First-principles data

When Rb5Br4F [I4] is calculated with r2SCAN+rVV10, the formation energy is -2.1 eV/atom.
We ran r2SCAN+rVV10 on Rb₃LiTl₂I₆ [C2/m] and found that its field gradient Vzz (Li) is 0.014 ×10²¹ V/m², its field gradient's asymmetry (Li) is 0.49, its quadrupole coupling size (Li) is 0.013 MHz, its highest NQR line (Li) is 0.007 MHz, its field gradient Vzz (Tl) is 3.09 ×10²¹ V/m² and its field gradient's asymmetry (Tl) is 0.13.
We ran optB88-vdW on Ga4Si2As2TeSe3 [P3m1] and found that its formation energy is -0.3 eV/atom.
We ran r2SCAN0 on tetragonal barium molybdate(VI) and found that its elastic constant C33 is 89.5 GPa, its elastic constant C44 is 30.2 GPa and its elastic constant C66 is 35.9 GPa.
We ran r2SCAN+rVV10 on Fr₂KYAt₆ [Fm3̄m] and found that its energy above hull is 45 meV/atom, its density is 5.76 g/cm³ and its formation energy with spin-orbit coupling is -1.308 eV/atom.
We ran OFR2 on Sr2AlVO6 [Fm-3m] and found that its formation energy is -3.0 eV/atom.
When MgPtGe [Pnma] is calculated with r²SCAN, the unscreened plasma energy of free electrons is 5.13 eV, the least unscreened plasma energy over polarisations is 4.54 eV, the lowest plasmon is 17.43 eV, the plasmonic quality −ε1/ε2 at 633 nm is 0.47, the sunlight absorbed by an opaque piece is 37 % and the daylight through a 10 nm film is 32 %.
We ran r²SCAN on LiBeH₃ [P1̄] and found that its distance to the next valence band is 0.12 eV.